Computed values

Formula & Space group & Theory & Calculated band gap [eV] & experimental value \\
\hline
trigonal Al$_{2}$As$_{3}$B & P3m1 & HSE06@PBE & 1.15 & - \\
defect stannite cadmium indium telluride & - & HSE & 1.35 & CdIn2Te4 (I-4): band gap 1.15 eV (indirect) \\